First-principles data

| Crystal | Space group | Method | Remark | Total magnetic moment [μB per formula unit] |
|---|---|---|---|---|
| WBe3N4 | P63mc | DFT (r2SCAN) | - | 0.00 |
| Ti3SrO6 | P4/mmm | PBE+U | another spin order may be lower | 2.0 |
| PdCo2RuGe2 | P-6m2 | DFT (PBE) | doubtful; another spin order may be lower | 2.40 |
| Tm4B6O15 | C2/c | DFT (r2SCAN) | 4f moments left out | 0.00 |
| MnMo2Hf | P3m1 | DFT (r2SCAN) | - | 0.00 |
| Al8Ni7Co | Pmmm | DFT (PBE) | another spin order may be lower | 0.58 |
| OsLa2NaO6 | P21/c | DFT (r2SCAN) | - | 0.00 |
| elpasolite EuKCs2Cl6 | - | r2SCAN+rVV10 | the magnetic order is undecided | 6.0 |
| rhombohedral germanium telluride | - | DFT (r2SCAN) | - | 0.00 |
| InTiF6 | R-3m | optPBE-vdW | - | 0.00 |
| Ni9CoMn2 | P4/mmm | TM | - | 14.32 |
| Y4AlO10As | Cc | DFT (r2SCAN) | - | 0.00 |